Calculated properties

Q: What does r²SCAN give for interstitial P diffusion in 3C-carborundum (+1 charge state, unpaired electrons: 2) (remark: If the spin changes on the way, to 0 unpaired electrons, the barrier in HSE06 could be as low as 2.20 eV; this method missed its lab check)?
A: The three-dimensional diffusion barrier is 2.35 eV.

Task: estimate the r²SCAN on a learned potential's paths result for Sr vacancy diffusion in orthorhombic SrCuO$_2$ (ion charge: 2, path: the easiest).
Answer: diffusion barrier 1.43 eV

Task: estimate the HSE06 result for interstitial Sn diffusion in corundum aluminum(III) oxide (neutral) (remark: In r2SCAN a form with the displaced host atom further from the guest, or the host further rearranged, lies up to 0.4 eV below the lowest compact form; this method missed its lab check).
Answer: three-dimensional diffusion barrier 2.19 eV

Q: What does r²SCAN give for interstitial Fe diffusion in wurtzite gallium mononitride (+1 charge state, unpaired electrons: 3) (remark: this method missed its lab check)?
A: The (0 0 1) in-plane migration barrier is 0.83 eV.

Q: What does RPA+ on HSE06's orbitals give for O vacancy diffusion in bixbyite yttrium sesquioxide (+2 charge state) (remark: not checked against measurements)?
A: The migration barrier for the second-shortest hop (2.93 Å) is 1.23 eV.

Task: estimate the HSE06 result for Cl migration by the interstitial mechanism in GaSb [F-43m] (zinc-blende, charge -1).
Answer: three-dimensional migration energy 1.09 eV

Task: estimate the RPA+ on HSE06's orbitals result for Ag migration by the interstitial mechanism in C (diamond-cubic, charge 0, unpaired electrons: 3) (remark: If the spin changes on the way, to 1 unpaired electrons, the barrier in r2SCAN could be as low as 4.51 eV; If the spin changes on the way, to 1 unpaired electrons, the barrier in HSE06 could be as low as 4.36 eV; The program warned of lost_moment).
Answer: three-dimensional diffusion barrier 5.88 eV

Q: What does HSE06 give for vacancy-mediated P diffusion on the N sublattice in β-trisilicon tetranitride (+1 charge state) (remark: At the highest saddle the closed shell isn't the lowest electronic state; this method missed its lab check)?
A: The migration energy E$_m$ parallel to [0 0 1] is 4.95 eV.

Q: What does HSE06 on a learned potential's paths give for Ba vacancy diffusion in Ruddlesden-Popper dibarium stannate (ion charge: 2, path: the easiest)?
A: The diffusion barrier is 1.68 eV.

Task: estimate the r²SCAN result for vacancy-mediated Cd diffusion on the Mg sublattice in rocksalt magnesium monoxide [Fm$\bar{3}$m] (-2 charge state).
Answer: three-dimensional migration energy 2.07 eV and highest solute-jump saddle-point energy E$_{sp}$ 1.53 eV

Task: estimate the HSE06 result for interstitial K diffusion in zincblende indium monophosphide [F$\bar{4}$3m] (+1 charge state).
Answer: three-dimensional migration energy 1.28 eV

Q: What does r²SCAN give for F migration by the interstitial mechanism in WS2 [P63/mmc] (bulk 2H, charge -1) (remark: r2SCAN's barrier changed by -0.12 eV from the smaller supercell to the larger, so it may not be converged in the cell's size)?
A: The energy barrier for migration within the (0 0 1) plane is 1.29 eV.